crystal  space group  method  remark  result
LiPdIn2  Fm-3m, no. 225  r2SCAN+rVV10  -  unit-cell volume (Z = 4) 277.0 Å³
MnNiAl2  P4/mmm, no. 123  LAK  doubtful  unit-cell volume 53.25 Å³; number of formula units Z 1
ZrTiV2N4  Pmmm, no. 47  SevenNet-l3i5 (machine-learned potential)  -  unit-cell volume (8 atoms) 80.49 Å³
Sc2GeSb  R-3m  DFT-PBEsol  -  unit-cell volume (hexagonal axes) 266.9 Å³; number of formula units Z 3; volume per atom 22.24 Å³
Cs3MnBr5  I4/mcm, no. 140  DFT-PBEsol  -  unit-cell volume 1381 Å³; number of formula units Z 4; volume per atom 38.36 Å³
Li3Al2Bi2  C2/m, no. 12  vdW-DF  -  unit-cell volume (Z = 2) 358.2 Å³
AgAlTi2O6  P21/m, no. 11  DFT (r2SCAN)  -  unit-cell volume 462.0 Å³; number of atoms in the cell 40
Cd2GePbP4  I-4, no. 82  DFT (r2SCAN)  -  unit-cell volume (Z = 2) 395.4 Å³; volume per atom 24.71 Å³